Simulation summary

| formula | space group | system | method | remark | result | observed |
|---|---|---|---|---|---|---|
| MoMn2Co | Fm-3m | - | r2SCAN | - | site-projected magnetic moment of Mo -1.18 μ_B; site-projected magnetic moment of Mn 2.73 μ_B; site-projected magnetic moment of Co 1.49 μ_B | - |
| monoclinic gallium sesquiselenide | No. 14 | - | r2SCAN+rVV10 | - | 4s-projected electron count per Ga site in the occupied bands 1.0; gallium 4s band centre (filled states only, valence band top at zero) -7.01 eV; 4p-projected electron count per Ga site in the occupied bands 1.7; 4p-projected electron count per Se site in the occupied bands 4.4; selenium 4p band centre (filled states only, valence band top at zero) -2.50 eV | - |
| cubic EuTiF6 | No. 225 | - | r2SCAN shifted to the HSE06 gap | - | coefficient of direct absorption for 589 nm light 0.00 per μm | - |
| tetragonal Cu2GaBSe4 | No. 82 | - | a model fitted to full electron-phonon transport (PBEsol, on bands fitted to HSE06's) | - | maximum n-type power factor (direction-averaged, from a model fitted to full matrix elements) 13 μW/(cm K²) | - |
| orthorhombic GdPS(001) slab | No. 62 | S-terminated, with S and Gd beneath, from the bulk band edges | r2SCAN | - | CBM depth below vacuum 4.96 eV | - |
| Li2InAlSeS3 | P1 | -0.8% biaxial strain in the (001) plane | r2SCAN | - | lowest ω_opt(Γ) (< 0 if imaginary) 89.02 cm-1 | - |
| Ta2Co | I4/mcm | at 300 K | r2SCAN | - | median heat-carrier MFP 36 nm; median speed of heat-carrying phonons 2.3 km/s; median heat-carrier lifetime 19 ps | - |
| rhombohedral CeCo12B6 | No. 166 | - | r2SCAN + SOC | - | magnetocrystalline anisotropy coefficient -1.01 MJ/m³; magnetocrystalline energy -0.17 meV per magnetic atom; spin magnetisation 0.55 T | saturation moment per atom = 0.237 μB (SrNi12B6 type, 77 K) |
| triclinic MoSe3SBr | No. 2 | - | r2SCAN+rVV10 shifted to the HSE06 gap | - | n (λ = 589 nm, E at 12° to c) 3.02; refractive index n along [100] at λ = 589 nm 3.55; n(589 nm, E nearly ⊥ ac) 3.84 | - |
| cubic MgHg3S4 | No. 215 | - | r2SCAN+rVV10 | - | B/G 4.28; compressional wave velocity 3.57 km/s; vt 1.51 km/s; average sound speed v_avg 1.70 km/s; Debye temperature 174 K; glass limit of κ_lat 0.43 W/mK | - |
| tetragonal Mn3Pd4In | No. 139 | - | LDA | not the ground state | magnetic moment per atom 1.56 Bohr magnetons per atom | - |
| orthorhombic NiCoScF7 | No. 33 | - | r2SCAN+U+rVV10 | - | enthalpy of formation -3.08 eV/atom | - |
| KNaO | Cmmm | - | PBEsol | - | cell volume per atom 20.7 Å³ per atom | - |
| MgNi4CoO8 | P-1 | - | r2SCAN+U | - | site-projected magnetic moment of Co -1.03 μ_B | - |
| cubic ScCu4Al | No. 216 | - | r2SCAN | - | average QTAIM charge of Sc 1.57 e; average QTAIM charge of Cu -0.52 e; average QTAIM charge of Al 0.51 e | - |
| rhombohedral Bi6SeO12 | No. 148 | Pb_Bi | r2SCAN with HSE06 band edges | - | luminescence band width at room temperature for capture of an electron by the defect with charge 0 0.55 eV | - |